Calculated properties

Compound & Space group & Functional & Result \\
\hline
GaIr$_{2}$Y$_{3}$ & P4/mmm, no. 123 & r2SCAN meta-GGA & field gradient Vzz (Ga) 1.67 ×10²¹ V/m²; field gradient's asymmetry (Ga) 0.00; quadrupole coupling size (Ga) 6.92 MHz; highest NQR line (Ga) 3.46 MHz \\
Cu$_{4}$Pd$_{2}$Sr$_{3}$ & C2/m, no. 12 & r2SCAN meta-GGA & field gradient Vzz (Pd) 5.91 ×10²¹ V/m²; field gradient's asymmetry (Pd) 0.19; quadrupole coupling size (Pd) 94.4 MHz; highest NQR line (Pd) 28.1 MHz \\
GaRu$_{2}$Ca$_{2}$ & Immm, no. 71 & r2SCAN meta-GGA & field gradient Vzz (Ca) -3.30 ×10²¹ V/m²; field gradient's asymmetry (Ca) 0.55; quadrupole coupling size (Ca) 3.26 MHz; highest NQR line (Ca) 0.676 MHz; field gradient Vzz (Ru) 11.5 ×10²¹ V/m²; field gradient's asymmetry (Ru) 0.21 \\
ScPd6In5 & Cmmm & r2SCAN meta-GGA & field gradient Vzz (Sc) -0.36 ×10²¹ V/m²; field gradient's asymmetry (Sc) 0.95; quadrupole coupling size (Sc) 1.93 MHz; highest NQR line (Sc) 0.374 MHz \\
Tl$_{3}$Rb$_{2}$CsBr$_{6}$ & C2/m, no. 12 & r2SCAN+rVV10 & field gradient Vzz (Cs) -2.35 ×10²¹ V/m²; field gradient's asymmetry (Cs) 0.16; quadrupole coupling size (Cs) 0.195 MHz; highest NQR line (Cs) 0.042 MHz; field gradient Vzz (Rb) -1.13 ×10²¹ V/m²; field gradient's asymmetry (Rb) 0.10 \\
HfYSr₂As₄ & P2/m, #10 & r2SCAN+rVV10 & field gradient Vzz (Y) 0.88 ×10²¹ V/m²; field gradient's asymmetry (Y) 0.71; field gradient Vzz (Hf) -4.47 ×10²¹ V/m²; field gradient's asymmetry (Hf) 0.20; quadrupole coupling size (Hf) 364 MHz; highest NQR line (Hf) 77.7 MHz \\
CoN$_{2}$H$_{6}$Cl$_{2}$ & C2/m, no. 12 & r2SCAN+U+rVV10 & field gradient Vzz (Co) 11.6 ×10²¹ V/m²; field gradient's asymmetry (Co) 0.52; quadrupole coupling size (Co) 118 MHz; highest NQR line (Co) 24.5 MHz; field gradient Vzz (Cl) -5.76 ×10²¹ V/m²; field gradient's asymmetry (Cl) 0.34 \\
Cu$_{3}$Se$_{2}$O$_{6}$F$_{2}$ & C2/m, no. 12 & r2SCAN+U+rVV10 & field gradient Vzz (Se) -34.6 ×10²¹ V/m²; field gradient's asymmetry (Se) 0.22; field gradient Vzz (F) 8.55 ×10²¹ V/m²; field gradient's asymmetry (F) 0.26 \\
Zr5TaZn4 & P4/mmm & r2SCAN meta-GGA & field gradient Vzz (Ta) 18.1 ×10²¹ V/m²; field gradient's asymmetry (Ta) 0.00; quadrupole coupling size (Ta) 1390 MHz; highest NQR line (Ta) 298 MHz \\
CsKZrCl6 & P-31c & r2SCAN+rVV10 & field gradient Vzz (Cs) 2.97 ×10²¹ V/m²; field gradient's asymmetry (Cs) 0.00; quadrupole coupling size (Cs) 0.246 MHz; highest NQR line (Cs) 0.053 MHz; field gradient Vzz (K) 1.04 ×10²¹ V/m²; field gradient's asymmetry (K) 0.00 \\
BiIn$_{2}$Pd$_{9}$ & P4/mmm, no. 123 & r2SCAN meta-GGA & field gradient Vzz (Bi) 4.34 ×10²¹ V/m²; field gradient's asymmetry (Bi) 0.00; quadrupole coupling size (Bi) 44.3 MHz; highest NQR line (Bi) 7.38 MHz \\
Cr2Mn5N2 & C2/m & r2SCAN meta-GGA & field gradient Vzz (Cr) -5.46 ×10²¹ V/m²; field gradient's asymmetry (Cr) 0.08; quadrupole coupling size (Cr) 19.8 MHz; highest NQR line (Cr) 9.91 MHz; field gradient Vzz (N) -1.61 ×10²¹ V/m²; field gradient's asymmetry (N) 0.21 \\